According to r²SCAN+rVV10, tetragonal Fe2B (101)/orthorhombic MgSiN2 (100) has a shortest film–substrate distance of 1.96 Å and a potential step due to the interface dipole of 0.47 eV.
At the r²SCAN+rVV10 level, α-Ti2Se (100)/cubic LiCl (100) shows a shortest film–substrate distance of 2.47 Å and a potential step due to the interface dipole of 0.862 eV.
According to r²SCAN+rVV10, hexagonal MoC (11-20)/orthorhombic AlGaN2 (100) [wurtzite (11-20)] has a shortest film–substrate distance of 1.52 Å and a potential step due to the interface dipole of 0.69 eV.
According to r²SCAN+rVV10, cubic TaIr3 (100)/tetragonal ZrO2 (001) has a shortest film–substrate distance of 1.94 Å and a potential step due to the interface dipole of 0.217 eV.
According to r²SCAN+rVV10, Fd-3m YIr2(111) on P42/mnm GeO2(101) has a shortest film–substrate distance of 2.14 Å and a potential step due to the interface dipole of -1.85 eV.
At the r²SCAN+rVV10 level, P63/mmc Sr(0001) on Fm-3m PbF2(111) shows a shortest film–substrate distance of 2.33 Å and a potential step due to the interface dipole of -0.107 eV.
At the r²SCAN+rVV10 level, Fm-3m ThN(100) on Pnma CsPbBr3(010) shows a shortest film–substrate distance of 3.05 Å and a potential step due to the interface dipole of -2.69 eV.
According to r²SCAN+rVV10, hexagonal ZrB2 (10-11)/tetragonal MgF2 (110) has a shortest film–substrate distance of 2.27 Å and a potential step due to the interface dipole of -0.10 eV.
According to r²SCAN+rVV10, L21 Co2FeAl (111)/cubic HfO2 (111) has a shortest film–substrate distance of 1.93 Å.
According to r²SCAN+rVV10, fcc Ni (100)/cubic MgS (100) has a shortest film–substrate distance of 2.24 Å and a potential step due to the interface dipole of 2.25 eV.
At the r²SCAN+rVV10 level, trigonal Ti6O (0001)/c-BN (111)A, coincidence cell 2 shows a shortest film–substrate distance of 1.87 Å.
At the r²SCAN+rVV10 level, I4/mcm Co2B(101) on Fd-3m Ge(100) shows a shortest film–substrate distance of 2.20 Å and a potential step due to the interface dipole of -0.0599 eV.